scheelite SrWO4 [I41/a] / r2SCANh / theoretical energy band gap 5.77 eV